DFT results

Calculations on C1 F5 N1 (P1, no. 1) with r2SCAN+D4 yield a magnetic moment per atom of 0.0 μ_B/atom.
Calculations on Ga1 Nb1 V2 (P4/mmm, no. 123) with r²SCAN (remark: metallic, and in good metals electrons carry most of the heat) yield a B/G of 1.65, a speed of sound (longitudinal) of 5.87 km s⁻¹, a vt of 3.40 km s⁻¹, a mean sound velocity vm of 3.77 km s⁻¹, a θD of 453 K and a theoretical minimum κL of 1.1 W/(m K).
Calculations on ThSi2-type BaGe2 (I41/amd) with r²SCAN yield a phonon energy at 50% accumulation of the 77 K electrical resistivity of 9.2 meV.
Calculations on Mn2 Pd3 Pt4 (C2/m, no. 12) with r2SCAN+SOC yield a magnetocrystalline anisotropy energy per unit volume of 2.74 MJ/m³ and an E_MAE of 1.2 meV per magnetic atom.
With r²SCAN, we obtain for In1 K2 Sb1 (Pbcm, no. 57) a B0 of 19 GPa.
With WC, we obtain for SbAlF6 (R-3) a lowest ω_opt(Γ) (< 0 if imaginary) of 137.3 cm-1.
Calculations on Ba1 Cd1 P1 (C2/m, no. 12) with r2SCAN+rVV10 yield a VB1–VB2 splitting of 0.67 eV.
Calculations on Zr substituting for Ta in Ti3Ta2NbRu6 (P-3m1) (1 in 8) with HISS yield a near-Fermi-level density of states (DOS, window half-width ≈ 0.4 eV) of 0.452 states/eV per atom.